According to r²SCAN, GaInAg6 (P4/mmm) has a cell volume of 141.2 Å³ and a number of formula units Z of 1. According to GGA-PBE, Zn3Mg2S4Se (R3m) has a unit cell volume (hexagonal axes) of 659.7 Å³ and a number of formula units Z of 3.